rhombohedral La$_{2}$MgO$_{6}$Pt in No. 148 | HSE06 hybrid DFT | theoretical E$_{g}$^dir 4.00 eV | theoretical electronic band gap E$_{g}$ with SOC included 3.99 eV | theoretical minimum direct band gap with spin-orbit coupling 3.99 eV
orthorhombic B$_{2}$CCeCoIr in No. 22 | r2SCAN meta-GGA | mean atomic volume 11.8 Å³/atom
tetragonal Al$_{2}$Ga$_{5}$ in No. 127 | r2SCAN meta-GGA | density of states at the Fermi level 0.34 per eV per atom
orthorhombic SnZr$_{3}$ in No. 63, 119Sn Mössbauer spectrum | r2SCAN meta-GGA | Sn Mössbauer isomer shift with respect to CaSnO$_{3}$ or SnO$_{2}$ 1.55 mm/s | electric quadrupole splitting at the tin nucleus 0.20 mm/s | electric field gradient V$_{zz}$ at Sn -2.26 ×10²¹ V/m² | EFG asymmetry parameter η at the Sn site 0.58
BiO2 in Pnna, (010) surface, ending in half a plane of Bi over O | r2SCAN meta-GGA | change in distance of the outermost Bi atoms from the slab midplane on relaxation -0.67 Å
NbNiIrGa in I-4m2 | r2SCAN meta-GGA | electric field gradient V$_{zz}$ at Nb 1.92 ×10²¹ V/m² | EFG asymmetry parameter η at the Nb site 0.00 | magnitude of C$_{Q}$(Nb) 14.8 MHz | maximum niobium nuclear quadrupole resonance (NQR) frequency 2.47 MHz | electric field gradient V$_{zz}$ at Ni -4.95 ×10²¹ V/m² | EFG asymmetry parameter η at the Ni site 0.00
rhombohedral CoGa$_{3}$O$_{8}$Zn$_{2}$ in No. 166 | HSE06 hybrid DFT | theoretical E$_{g}$^dir 4.45 eV | theoretical electronic band gap E$_{g}$ with SOC included 4.15 eV
ZrO2 in P42/nmc, electrons | r2SCAN with spin–orbit coupling | Seebeck coefficient (1e+18 cm⁻³ doping, 300 K) -491 uV/K | Seebeck coefficient (1e+19 cm⁻³ doping, 300 K) -296 uV/K | Seebeck coefficient (1e+20 cm⁻³ doping, 300 K) -123 uV/K | Seebeck coefficient (1e+21 cm⁻³ doping, 300 K) -43 uV/K